DFT results

We ran r2SCAN on CeAgAs2 (P4/nmm) and found that its Fermi-level DOS projected onto Ce 5d orbitals (per eV per Ce atom) is 0.12, its Fermi-level DOS projected onto Ce 4f orbitals (per eV per Ce atom) is 2.92, its Fermi-level DOS projected onto Ag 4d orbitals (per eV per Ag atom) is 0.020, its Fermi-level DOS projected onto As 4s orbitals (per eV per As atom) is 0.015 and its Fermi-level DOS projected onto As 4p orbitals (per eV per As atom) is 0.17.

When CrAuSn4 (P4/mcc) is calculated with r2SCAN, the Fermi-level DOS projected onto Cr 3d orbitals (per eV per Cr atom) is 0.66, the Fermi-level DOS projected onto Au 5d orbitals (per eV per Au atom) is 0.070, the Fermi-level DOS projected onto Sn 5s orbitals (per eV per Sn atom) is 0.070 and the Fermi-level DOS projected onto Sn 5p orbitals (per eV per Sn atom) is 0.29.

When Pd4Cu (I4/mmm) is calculated with r2SCAN, the Fermi-level DOS projected onto Pd 4d orbitals (per eV per Pd atom) is 1.41 and the Fermi-level DOS projected onto Cu 3d orbitals (per eV per Cu atom) is 0.42.

We ran r2SCAN on hexagonal LaSi3 (lanthanum silicide) (P63/mmc) and found that its Fermi-level DOS projected onto La 5d orbitals (per eV per La atom) is 0.33, its Fermi-level DOS projected onto La 4f orbitals (per eV per La atom) is 0.15 and its Fermi-level DOS projected onto Si 3p orbitals (per eV per Si atom) is 0.21.

We ran r2SCAN on ScZrCuGa (F-43m) and found that its Fermi-level DOS projected onto Sc 3d orbitals (per eV per Sc atom) is 0.62, its Fermi-level DOS projected onto Zr 4d orbitals (per eV per Zr atom) is 0.71, its Fermi-level DOS projected onto Cu 3d orbitals (per eV per Cu atom) is 0.10, its Fermi-level DOS projected onto Ga 4s orbitals (per eV per Ga atom) is 0.005 and its Fermi-level DOS projected onto Ga 4p orbitals (per eV per Ga atom) is 0.15.

When orthorhombic Co-Rh-Al compound Co5RhAl6 (Cmmm) is calculated with r2SCAN, the Fermi-level DOS projected onto Co 3d orbitals (per eV per Co atom) is 0.26, the Fermi-level DOS projected onto Rh 4d orbitals (per eV per Rh atom) is 0.15 and the Fermi-level DOS projected onto Al 3p orbitals (per eV per Al atom) is 0.087.

We ran r2SCAN on tetragonal Ni-Ru compound Ni8Ru (I4/mmm) and found that its Fermi-level DOS projected onto Ni 3d orbitals (per eV per Ni atom) is 0.73 and its Fermi-level DOS projected onto Ru 4d orbitals (per eV per Ru atom) is 0.43.

When monoclinic Fe2NbS3 (iron niobium sulfide) (P21/m) is calculated with r²SCAN+rVV10, the Fermi-level DOS projected onto Fe 3d orbitals (per eV per Fe atom) is 0.28, the Fermi-level DOS projected onto Nb 4d orbitals (per eV per Nb atom) is 0.21 and the Fermi-level DOS projected onto S 3p orbitals (per eV per S atom) is 0.082.

We ran r²SCAN+rVV10 on monoclinic Bi4As3S (Pm) and found that its Fermi-level DOS projected onto Bi 6s orbitals (per eV per Bi atom) is 0.012, its Fermi-level DOS projected onto Bi 6p orbitals (per eV per Bi atom) is 0.52, its Fermi-level DOS projected onto As 4s orbitals (per eV per As atom) is 0.068, its Fermi-level DOS projected onto As 4p orbitals (per eV per As atom) is 0.11 and its Fermi-level DOS projected onto S 3p orbitals (per eV per S atom) is 0.13.

We ran r2SCAN on tetragonal Y-Ru-Cu compound Y2RuCu (P4/mmm) and found that its Fermi-level DOS projected onto Y 4d orbitals (per eV per Y atom) is 0.67, its Fermi-level DOS projected onto Ru 4d orbitals (per eV per Ru atom) is 0.52 and its Fermi-level DOS projected onto Cu 3d orbitals (per eV per Cu atom) is 0.10.

When tetragonal Ba2Mg4GaSi3 (barium magnesium gallium silicide) (P-4m2) is calculated with r2SCAN, the Fermi-level DOS projected onto Ba 5d orbitals (per eV per Ba atom) is 0.40, the Fermi-level DOS projected onto Ga 4s orbitals (per eV per Ga atom) is 0.15, the Fermi-level DOS projected onto Ga 4p orbitals (per eV per Ga atom) is 0.78 and the Fermi-level DOS projected onto Si 3p orbitals (per eV per Si atom) is 0.76.

We ran r2SCAN on La2Ni4PdGe3 (P-4m2) and found that its Fermi-level DOS projected onto La 5d orbitals (per eV per La atom) is 0.66, its Fermi-level DOS projected onto La 4f orbitals (per eV per La atom) is 0.089, its Fermi-level DOS projected onto Ni 3d orbitals (per eV per Ni atom) is 0.75, its Fermi-level DOS projected onto Pd 4d orbitals (per eV per Pd atom) is 0.44, its Fermi-level DOS projected onto Ge 4s orbitals (per eV per Ge atom) is 0.044 and its Fermi-level DOS projected onto Ge 4p orbitals (per eV per Ge atom) is 0.57.

We ran r²SCAN+rVV10 on triclinic NH4Te2·NH3 (P1) and found that its Fermi-level DOS projected onto N 2p orbitals (per eV per N atom) is 0.007, its Fermi-level DOS projected onto H 1s orbitals (per eV per H atom) is 0.002, its Fermi-level DOS projected onto Te 5s orbitals (per eV per Te atom) is 0.017 and its Fermi-level DOS projected onto Te 5p orbitals (per eV per Te atom) is 0.58.

We ran r2SCAN on orthorhombic Ba-Pt-Ag compound Ba4Pt3Ag (Pmm2) and found that its Fermi-level DOS projected onto Ba 5d orbitals (per eV per Ba atom) is 0.34, its Fermi-level DOS projected onto Pt 5d orbitals (per eV per Pt atom) is 0.063 and its Fermi-level DOS projected onto Ag 4d orbitals (per eV per Ag atom) is 0.015.

When orthorhombic Cu-Au compound Cu3Au5 (Cmmm) is calculated with r2SCAN, the Fermi-level DOS projected onto Cu 3d orbitals (per eV per Cu atom) is 0.091 and the Fermi-level DOS projected onto Au 5d orbitals (per eV per Au atom) is 0.093.

We ran r2SCAN on orthorhombic MgRhSb (magnesium rhodium antimonide) (Pnma) and found that its Fermi-level DOS projected onto Rh 4d orbitals (per eV per Rh atom) is 0.80, its Fermi-level DOS projected onto Sb 5s orbitals (per eV per Sb atom) is 0.055 and its Fermi-level DOS projected onto Sb 5p orbitals (per eV per Sb atom) is 0.54.